Computed values

HSE06 gives Hf5Pd [P4/mmm, tetragonal] a lowest optical phonon at the zone centre (negative if imaginary) of 53.50 cm⁻¹.
PET-OMat-S (machine-learned potential) gives CrFeIr2 [I-4m2, tetragonal] a lowest optical phonon at the zone centre (negative if imaginary) of 131.0 cm⁻¹.
MACE-MPA-0 (machine-learned potential) gives AlSn3Cu2 [Fmm2, orthorhombic] a lowest optical phonon at the zone centre (negative if imaginary) of 50.95 cm⁻¹.
EAM (force field) predicts that Ti3Ag [Pm-3n, cubic] (biaxially strained by -2% in the (001) plane) has a lowest optical phonon at the zone centre (negative if imaginary) of 65.38 cm⁻¹.
HISS predicts that CsMgSbBr6 [P312, trigonal] (at 3 GPa) has a lowest optical phonon at the zone centre (negative if imaginary) of -28.25 cm⁻¹.
r²SCAN+D3(BJ)-ATM predicts that SrZrSO6 [P312, trigonal] has a lowest optical phonon at the zone centre (negative if imaginary) of 43.36 cm⁻¹, a mean electronic relative permittivity of 3.484, a long-wavelength refractive index (mean over directions) of 1.867 and a birefringence (extraordinary less ordinary index) of -0.235.
r²SCAN predicts that Ga2AlN3 [I-4m2] (at 2.5 GPa) has a lowest optical phonon at the zone centre (negative if imaginary) of 186.3 cm⁻¹, a mean lattice thermal conductivity at 300 K of 134.1 W/(m K), a lattice thermal conductivity across the c axis at 300 K of 152.1 W/(m K) and a mean lattice thermal conductivity at 300 K with a single isotope of each element of 148.6 W/(m K).
r²SCAN predicts that Cu3Au-type Pt3In (biaxially strained by +1.6% in the (111) plane) has a lowest optical phonon at the zone centre (negative if imaginary) of 89.29 cm⁻¹.
r²SCAN gives Sr2PbSe3 [P-3m1] a lowest optical phonon at the zone centre (negative if imaginary) of 42.29 cm⁻¹, a mean lattice thermal conductivity at 300 K of 1.659 W/(m K), a lattice thermal conductivity across the c axis at 300 K of 1.727 W/(m K), a lattice thermal conductivity along the c axis at 300 K of 1.523 W/(m K) and a mean lattice thermal conductivity at 300 K with a single isotope of each element of 1.671 W/(m K).
MACE-MPA-0 (machine-learned potential) gives LaCoNiAs2 [I-4m2, tetragonal] (uniaxially strained by -3% along [001]) a lowest optical phonon at the zone centre (negative if imaginary) of -27.40 cm⁻¹.
MACE-MPA-0 (machine-learned potential) gives Ba2ScO3 [Immm, orthorhombic] (+1.5% axial strain along [001] at fixed cross-section) a lowest optical phonon at the zone centre (negative if imaginary) of 64.54 cm⁻¹.
PET-OMat-S (machine-learned potential) predicts that InGaAl2P2Sb2 [P2, monoclinic] (biaxially strained by +2.4% in the (001) plane) has a lowest optical phonon at the zone centre (negative if imaginary) of 56.61 cm⁻¹.
MACE-MPA-0 (machine-learned potential) predicts that BaSrAuAs [F-43m, cubic] has a lowest optical phonon at the zone centre (negative if imaginary) of 56.79 cm⁻¹.
r²SCAN+D3(BJ) predicts that As4O7 [P-1, triclinic] has a lowest optical phonon at the zone centre (negative if imaginary) of 50.04 cm⁻¹.
GGA-PBEsol gives Ba2AuN [R-3m, rhombohedral] a lowest optical phonon at the zone centre (negative if imaginary) of 54.04 cm⁻¹.
GGA-PBEsol predicts that Ag3In2Ge [P6/mmm, hexagonal] has a lowest optical phonon at the zone centre (negative if imaginary) of -46.65 cm⁻¹.
PET-MAD-S 1.6 (machine-learned potential) predicts that Zr2InAl [P4/mmm] (+1% biaxial strain in the (100) plane, other dimensions held) has a lowest optical phonon at the zone centre (negative if imaginary) of 94.84 cm⁻¹.
PET-OMat-S (machine-learned potential) predicts that SrZrAg2 [P4/mmm, tetragonal] has a lowest optical phonon at the zone centre (negative if imaginary) of 67.87 cm⁻¹.
HSE06 predicts that Zr3Zn2In [P4/mmm] has a lowest optical phonon at the zone centre (negative if imaginary) of 74.40 cm⁻¹.
GGA-PBEsol predicts that Pt2AgAu [P2/m, monoclinic] has a lowest optical phonon at the zone centre (negative if imaginary) of 71.68 cm⁻¹.
HSE06 gives NbNi2Si2 [I4/mmm, tetragonal] (keeping the ZrNi2Si2 lattice) a lowest optical phonon at the zone centre (negative if imaginary) of 97.98 cm⁻¹.
SevenNet-l3i5+D3(BJ) (machine-learned potential) predicts that BaTiTa2O8 [C2/m] has a lowest optical phonon at the zone centre (negative if imaginary) of 21.08 cm⁻¹.
PET-OMat-S (machine-learned potential) predicts that Ti2TaSn [Cmcm, orthorhombic] has a lowest optical phonon at the zone centre (negative if imaginary) of 92.15 cm⁻¹.
GGA-PBEsol predicts that uranium borocarbide (UBC) [Cmcm, orthorhombic] has a lowest optical phonon at the zone centre (negative if imaginary) of 129.8 cm⁻¹.
rVV10 predicts that Mo3S2Te4 [P3m1, trigonal] has a lowest optical phonon at the zone centre (negative if imaginary) of 13.27 cm⁻¹.
HSE06 gives YNiB2 [Amm2, orthorhombic] (at 2 GPa) a lowest optical phonon at the zone centre (negative if imaginary) of 146.8 cm⁻¹.
GGA-PBEsol predicts that Y4As3P [Pm-3m] has a lowest optical phonon at the zone centre (negative if imaginary) of 96.52 cm⁻¹.
PET-OMAD-S (machine-learned potential) gives CsVN2 [Fd-3m, cubic] a lowest optical phonon at the zone centre (negative if imaginary) of 81.02 cm⁻¹.
PET-OMat-S (machine-learned potential) predicts that CsIrSe2 [R3m, rhombohedral] has a lowest optical phonon at the zone centre (negative if imaginary) of 55.27 cm⁻¹, a mean lattice thermal conductivity at 300 K of 4.354 W/(m K), a lattice thermal conductivity across the c axis at 300 K of 5.921 W/(m K), a lattice thermal conductivity along the c axis at 300 K of 1.220 W/(m K) and a mean lattice thermal conductivity at 300 K with a single isotope of each element of 4.449 W/(m K).
MACE-MPA-0 (machine-learned potential) gives ordered WGe0.5Si0.5 [Fm-3m, cubic] a lowest optical phonon at the zone centre (negative if imaginary) of 63.51 cm⁻¹.
PET-MAD-S 1.6 (machine-learned potential) predicts that SrPt2Zn3 [P6/mmm, hexagonal] has a lowest optical phonon at the zone centre (negative if imaginary) of 88.25 cm⁻¹.
BLYP+D3(BJ)+SOC gives AgCdIrH6 [F-43m, cubic] a lowest optical phonon at the zone centre (negative if imaginary) of -382.7 cm⁻¹.